Formula & Symmetry & Case & Functional & Magnetic moment [μB per atom] \\
\hline
FePt4Ni3 & I4/mmm & (100) surface, 9.5 Å film & HSEsol & 1.07 \\
LaHBr2 & R3m & - & vdW-DF-cx & 0.00 \\
Ba7OTe6 & R-3 & - & r2SCAN+rVV10 & 0.00 \\
BaAg2PbS3 & P21/c & - & r2SCAN+rVV10 & 0.00 \\